DFT results

We ran r2SCAN meta-GGA on hexagonal RuTi₆Si₂ in P-62m and found that its plasma energy ħω_p is 2.78 eV, its root-mean-square Fermi velocity is 2.19 ×10⁵ m/s, its ρ0 × λ is 15.5 ×10⁻¹⁶ Ω m², its plasma frequency along the direction where it is lowest is 1.81 eV, its largest principal value of ωp is 4.08 eV and its resistivity scaling figure of merit ρλ for the best axis is 7.98 ×10⁻¹⁶ Ω m².

When orthorhombic AuNiCuO₄ in Imma is calculated with r²SCAN+U, the plasma energy ħω_p is 1.40 eV, the root-mean-square Fermi velocity is 1.49 ×10⁵ m/s, the ρ0 × λ is 40.2 ×10⁻¹⁶ Ω m², the plasma frequency along the direction where it is lowest is 0.75 eV, the largest principal value of ωp is 1.80 eV and the resistivity scaling figure of merit ρλ for the best axis is 24.9 ×10⁻¹⁶ Ω m².

When monoclinic Pd₄Ni₃V₂ in C2/m is calculated with r2SCAN meta-GGA, the plasma energy ħω_p is 2.37 eV, the root-mean-square Fermi velocity is 1.83 ×10⁵ m/s, the ρ0 × λ is 17.6 ×10⁻¹⁶ Ω m², the plasma frequency along the direction where it is lowest is 1.97 eV, the largest principal value of ωp is 2.97 eV and the resistivity scaling figure of merit ρλ for the best axis is 11.6 ×10⁻¹⁶ Ω m².

We ran r2SCAN meta-GGA on orthorhombic Bi₂Ti₅As₂ in Cmce and found that its plasma energy ħω_p is 1.77 eV, its root-mean-square Fermi velocity is 1.90 ×10⁵ m/s, its ρ0 × λ is 32.2 ×10⁻¹⁶ Ω m², its plasma frequency along the direction where it is lowest is 1.52 eV, its largest principal value of ωp is 1.93 eV and its resistivity scaling figure of merit ρλ for the best axis is 29.3 ×10⁻¹⁶ Ω m².

When monoclinic Sc₆Ge₂SbTe₃ in C2/m is calculated with r2SCAN meta-GGA, the plasma energy ħω_p is 2.79 eV, the root-mean-square Fermi velocity is 5.48 ×10⁵ m/s, the ρ0 × λ is 35.2 ×10⁻¹⁶ Ω m², the plasma frequency along the direction where it is lowest is 2.48 eV, the largest principal value of ωp is 3.04 eV and the resistivity scaling figure of merit ρλ for the best axis is 30.5 ×10⁻¹⁶ Ω m².

When filled skutterudite Fe₄GdP₁₂ is calculated with r2SCAN meta-GGA, the plasma energy ħω_p is 1.45 eV, the root-mean-square Fermi velocity is 2.11 ×10⁵ m/s, the ρ0 × λ is 56.6 ×10⁻¹⁶ Ω m² and the transport spin polarization is 17 %.

We ran r2SCAN meta-GGA on monoclinic ordered La₂Ga₀.₅Al₀.₅ in C2/m and found that its plasma energy ħω_p is 2.97 eV, its root-mean-square Fermi velocity is 3.73 ×10⁵ m/s, its ρ0 × λ is 22.9 ×10⁻¹⁶ Ω m², its plasma frequency along the direction where it is lowest is 2.04 eV, its largest principal value of ωp is 4.05 eV and its resistivity scaling figure of merit ρλ for the best axis is 13.3 ×10⁻¹⁶ Ω m².

We ran r²SCAN+U on rhombohedral IrFeMg₂O₆ in R3 and found that its plasma energy ħω_p is 0.27 eV, its root-mean-square Fermi velocity is 0.81 ×10⁵ m/s, its ρ0 × λ is 588 ×10⁻¹⁶ Ω m², its plasma frequency along the direction where it is lowest is 0.26 eV, its largest principal value of ωp is 0.27 eV and its resistivity scaling figure of merit ρλ for the best axis is 584 ×10⁻¹⁶ Ω m².

When MgAuSb in F-43m is calculated with r2SCAN meta-GGA, the plasma energy ħω_p is 2.59 eV, the root-mean-square Fermi velocity is 6.43 ×10⁵ m/s and the ρ0 × λ is 51.6 ×10⁻¹⁶ Ω m².

When rhombohedral RuAg₃O₃F₃ in R3 is calculated with r2SCAN meta-GGA, the plasma energy ħω_p is 0.82 eV, the root-mean-square Fermi velocity is 0.99 ×10⁵ m/s, the ρ0 × λ is 78.0 ×10⁻¹⁶ Ω m², the plasma frequency along the direction where it is lowest is 0.66 eV, the largest principal value of ωp is 0.89 eV and the resistivity scaling figure of merit ρλ for the best axis is 68.7 ×10⁻¹⁶ Ω m².

We ran r²SCAN+rVV10 on monoclinic ScYCa₂Te₄ in P2/m and found that its plasma energy ħω_p is 3.53 eV, its root-mean-square Fermi velocity is 5.32 ×10⁵ m/s, its ρ0 × λ is 22.0 ×10⁻¹⁶ Ω m², its plasma frequency along the direction where it is lowest is 2.81 eV, its largest principal value of ωp is 3.93 eV and its resistivity scaling figure of merit ρλ for the best axis is 18.3 ×10⁻¹⁶ Ω m².

We ran r2SCAN meta-GGA on La2Ir4InGe3 in P-4m2 and found that its plasma energy ħω_p is 3.78 eV, its root-mean-square Fermi velocity is 4.21 ×10⁵ m/s, its ρ0 × λ is 15.5 ×10⁻¹⁶ Ω m², its plasma frequency along the direction where it is lowest is 2.98 eV, its largest principal value of ωp is 4.13 eV and its resistivity scaling figure of merit ρλ for the best axis is 13.4 ×10⁻¹⁶ Ω m².

When tetragonal Au₂ScSb in P4/mmm is calculated with r2SCAN meta-GGA, the plasma energy ħω_p is 5.13 eV, the root-mean-square Fermi velocity is 7.00 ×10⁵ m/s, the ρ0 × λ is 14.4 ×10⁻¹⁶ Ω m², the plasma frequency along the direction where it is lowest is 4.80 eV, the largest principal value of ωp is 5.29 eV and the resistivity scaling figure of merit ρλ for the best axis is 14.3 ×10⁻¹⁶ Ω m².

We ran r2SCAN meta-GGA on orthorhombic Al₅GaRh₆ in Cmmm and found that its plasma energy ħω_p is 4.96 eV, its root-mean-square Fermi velocity is 7.40 ×10⁵ m/s, its ρ0 × λ is 17.3 ×10⁻¹⁶ Ω m², its plasma frequency along the direction where it is lowest is 4.76 eV, its largest principal value of ωp is 5.07 eV and its resistivity scaling figure of merit ρλ for the best axis is 16.5 ×10⁻¹⁶ Ω m².

When monoclinic Zn₂GeAs₃ in Cc is calculated with r2SCAN meta-GGA, the plasma energy ħω_p is 3.19 eV, the root-mean-square Fermi velocity is 4.96 ×10⁵ m/s, the ρ0 × λ is 26.2 ×10⁻¹⁶ Ω m², the plasma frequency along the direction where it is lowest is 2.76 eV, the largest principal value of ωp is 3.62 eV and the resistivity scaling figure of merit ρλ for the best axis is 20.0 ×10⁻¹⁶ Ω m².

When tetragonal Ga₇CuLa₂ in P4mm is calculated with r2SCAN meta-GGA, the plasma energy ħω_p is 3.38 eV, the root-mean-square Fermi velocity is 6.17 ×10⁵ m/s, the ρ0 × λ is 29.0 ×10⁻¹⁶ Ω m², the plasma frequency along the direction where it is lowest is 2.32 eV, the largest principal value of ωp is 3.80 eV and the resistivity scaling figure of merit ρλ for the best axis is 24.1 ×10⁻¹⁶ Ω m².

When CoSb2 in Pnnm is calculated with r2SCAN meta-GGA, the plasma energy ħω_p is 3.07 eV, the root-mean-square Fermi velocity is 5.02 ×10⁵ m/s, the ρ0 × λ is 26.7 ×10⁻¹⁶ Ω m², the plasma frequency along the direction where it is lowest is 2.07 eV, the largest principal value of ωp is 4.37 eV and the resistivity scaling figure of merit ρλ for the best axis is 13.4 ×10⁻¹⁶ Ω m².

We ran r2SCAN meta-GGA on tetragonal Ni₄Ta₃ in I4/mmm and found that its plasma energy ħω_p is 4.04 eV, its root-mean-square Fermi velocity is 4.25 ×10⁵ m/s, its ρ0 × λ is 13.2 ×10⁻¹⁶ Ω m², its plasma frequency along the direction where it is lowest is 2.63 eV, its largest principal value of ωp is 4.58 eV and its resistivity scaling figure of merit ρλ for the best axis is 10.5 ×10⁻¹⁶ Ω m².

When tetragonal In₃TiSc₄ in I4/mmm is calculated with r2SCAN meta-GGA, the plasma energy ħω_p is 1.90 eV, the root-mean-square Fermi velocity is 2.41 ×10⁵ m/s, the ρ0 × λ is 36.4 ×10⁻¹⁶ Ω m², the plasma frequency along the direction where it is lowest is 1.21 eV, the largest principal value of ωp is 2.17 eV and the resistivity scaling figure of merit ρλ for the best axis is 29.3 ×10⁻¹⁶ Ω m².

When orthorhombic InMg₅La₆ in Cmmm is calculated with r2SCAN meta-GGA, the plasma energy ħω_p is 2.53 eV, the root-mean-square Fermi velocity is 2.53 ×10⁵ m/s, the ρ0 × λ is 21.4 ×10⁻¹⁶ Ω m², the plasma frequency along the direction where it is lowest is 2.23 eV, the largest principal value of ωp is 2.74 eV and the resistivity scaling figure of merit ρλ for the best axis is 19.9 ×10⁻¹⁶ Ω m².

We ran r2SCAN meta-GGA on tetragonal ZnRh₄La₂P₃ in P-4m2 and found that its plasma energy ħω_p is 3.12 eV, its root-mean-square Fermi velocity is 3.62 ×10⁵ m/s, its ρ0 × λ is 20.1 ×10⁻¹⁶ Ω m², its plasma frequency along the direction where it is lowest is 1.80 eV, its largest principal value of ωp is 3.60 eV and its resistivity scaling figure of merit ρλ for the best axis is 15.3 ×10⁻¹⁶ Ω m².

When hexagonal ZnRhBa in P-6m2 is calculated with r2SCAN meta-GGA, the plasma energy ħω_p is 4.05 eV, the root-mean-square Fermi velocity is 6.77 ×10⁵ m/s, the ρ0 × λ is 20.4 ×10⁻¹⁶ Ω m², the plasma frequency along the direction where it is lowest is 2.46 eV, the largest principal value of ωp is 4.64 eV and the resistivity scaling figure of merit ρλ for the best axis is 15.6 ×10⁻¹⁶ Ω m².

We ran r2SCAN meta-GGA on tetragonal Bi₂GaAu₇ in P-4m2 and found that its plasma energy ħω_p is 4.51 eV, its root-mean-square Fermi velocity is 6.67 ×10⁵ m/s, its ρ0 × λ is 17.4 ×10⁻¹⁶ Ω m², its plasma frequency along the direction where it is lowest is 3.17 eV, its largest principal value of ωp is 5.05 eV and its resistivity scaling figure of merit ρλ for the best axis is 14.2 ×10⁻¹⁶ Ω m².

We ran r2SCAN meta-GGA on tetragonal IrNi₄Co₄ in I4/mmm and found that its plasma energy ħω_p is 5.49 eV, its root-mean-square Fermi velocity is 3.53 ×10⁵ m/s, its ρ0 × λ is 8.15 ×10⁻¹⁶ Ω m², its plasma frequency along the direction where it is lowest is 5.48 eV, its largest principal value of ωp is 5.50 eV and its resistivity scaling figure of merit ρλ for the best axis is 7.29 ×10⁻¹⁶ Ω m².

When YNbAl in P4/nmm is calculated with r2SCAN meta-GGA, the plasma energy ħω_p is 3.68 eV, the root-mean-square Fermi velocity is 4.66 ×10⁵ m/s, the ρ0 × λ is 18.6 ×10⁻¹⁶ Ω m², the plasma frequency along the direction where it is lowest is 1.96 eV, the largest principal value of ωp is 4.28 eV and the resistivity scaling figure of merit ρλ for the best axis is 14.2 ×10⁻¹⁶ Ω m².

When orthorhombic In₃Au₂AgY₂Sr in Amm2 is calculated with r2SCAN meta-GGA, the plasma energy ħω_p is 3.57 eV, the root-mean-square Fermi velocity is 5.40 ×10⁵ m/s, the ρ0 × λ is 21.8 ×10⁻¹⁶ Ω m², the plasma frequency along the direction where it is lowest is 2.52 eV, the largest principal value of ωp is 4.98 eV and the resistivity scaling figure of merit ρλ for the best axis is 11.7 ×10⁻¹⁶ Ω m².

We ran r2SCAN meta-GGA on Y2TaRu3 in Cmmm and found that its plasma energy ħω_p is 4.66 eV, its root-mean-square Fermi velocity is 7.43 ×10⁵ m/s, its ρ0 × λ is 17.2 ×10⁻¹⁶ Ω m², its plasma frequency along the direction where it is lowest is 4.51 eV, its largest principal value of ωp is 4.89 eV and its resistivity scaling figure of merit ρλ for the best axis is 15.7 ×10⁻¹⁶ Ω m².

We ran r2SCAN meta-GGA on tetragonal Al₃Co₂ in I4/mmm and found that its plasma energy ħω_p is 3.71 eV, its root-mean-square Fermi velocity is 5.06 ×10⁵ m/s, its ρ0 × λ is 20.5 ×10⁻¹⁶ Ω m², its plasma frequency along the direction where it is lowest is 1.48 eV, its largest principal value of ωp is 4.43 eV and its resistivity scaling figure of merit ρλ for the best axis is 15.1 ×10⁻¹⁶ Ω m².

When tetragonal Al₄Ga₂NiY in P4/mmm is calculated with r2SCAN meta-GGA, the plasma energy ħω_p is 4.58 eV, the root-mean-square Fermi velocity is 8.89 ×10⁵ m/s, the ρ0 × λ is 22.0 ×10⁻¹⁶ Ω m², the plasma frequency along the direction where it is lowest is 4.46 eV, the largest principal value of ωp is 4.63 eV and the resistivity scaling figure of merit ρλ for the best axis is 20.6 ×10⁻¹⁶ Ω m².

When tetragonal Rh₂SrP₄ in I4/mmm is calculated with r2SCAN meta-GGA, the plasma energy ħω_p is 4.46 eV, the root-mean-square Fermi velocity is 6.25 ×10⁵ m/s, the ρ0 × λ is 16.1 ×10⁻¹⁶ Ω m², the plasma frequency along the direction where it is lowest is 3.61 eV, the largest principal value of ωp is 4.82 eV and the resistivity scaling figure of merit ρλ for the best axis is 13.7 ×10⁻¹⁶ Ω m².

When tetragonal GaTi₅Te₂ in I4/mcm is calculated with r2SCAN meta-GGA, the plasma energy ħω_p is 2.56 eV, the root-mean-square Fermi velocity is 2.32 ×10⁵ m/s, the ρ0 × λ is 19.0 ×10⁻¹⁶ Ω m², the plasma frequency along the direction where it is lowest is 2.16 eV, the largest principal value of ωp is 3.22 eV and the resistivity scaling figure of merit ρλ for the best axis is 13.0 ×10⁻¹⁶ Ω m².

We ran r2SCAN meta-GGA on tetragonal Au₃RhLa₂Ge₄ in P-4m2 and found that its plasma energy ħω_p is 4.01 eV, its root-mean-square Fermi velocity is 4.89 ×10⁵ m/s, its ρ0 × λ is 15.7 ×10⁻¹⁶ Ω m², its plasma frequency along the direction where it is lowest is 3.24 eV, its largest principal value of ωp is 4.35 eV and its resistivity scaling figure of merit ρλ for the best axis is 13.3 ×10⁻¹⁶ Ω m².